{"compound": "SmRh2Si2", "space_group": "I4/mmm, no. 139", "method": "r²SCAN", "mean Sm Bader volume [Å3]": 17.3, "mean Rh Bader volume [Å3]": 18.7, "mean Si Bader volume [Å3]": 14.3}
{"compound": "CaPt5Sb", "space_group": "R-3, no. 148", "method": "r²SCAN", "mean Ca Bader volume [Å3]": 12.7, "mean Pt Bader volume [Å3]": 19.5, "mean Sb Bader volume [Å3]": 17.9}
{"compound": "Ba4CoTi2O10", "space_group": "Cmce", "method": "r2SCAN+U", "mean Ba Bader volume [Å3]": 23.0, "mean Co Bader volume [Å3]": 6.7, "mean Ti Bader volume [Å3]": 6.8, "mean O Bader volume [Å3]": 13.5}
{"compound": "Ba3Sr3Sb4As2", "space_group": "P-62m, no. 189", "method": "r2SCAN+rVV10", "mean Ba Bader volume [Å3]": 30.4, "mean Sr Bader volume [Å3]": 23.1, "mean Sb Bader volume [Å3]": 51.2, "mean As Bader volume [Å3]": 44.0}